Computed values

r²SCAN+rVV10 run on indium antimonate (P21/c) finished: net spin moment = 0.00 μ_B/atom